Computed values

LaRhS3 (space group No. 62) was studied in DFT (PBE), where its density equals 5.72 g/cm³ and its cohesive energy equals 5.17 eV/atom.
anti-K2NiF4-type Ba4Sb2O was studied in DFT (r2SCAN), where its density equals 5.26 g/cm³, its energy above competing phases equals -56 meV/atom and its cohesive energy equals 4.08 eV/atom.
Within DFT (PBE), WOsB (space group Pnma) is found to have a density of 17.54 g/cm³, an energy above competing phases of 211 meV/atom, a cohesive energy of 7.72 eV/atom and a states at Fermi level of 0.62 per eV per atom.
Within DFT (r2SCAN), YAgGa (space group No. 12) is found to have a density of 7.02 g/cm³, an energy above competing phases of 29 meV/atom, a cohesive energy of 3.82 eV/atom and a states at Fermi level of 0.43 per eV per atom.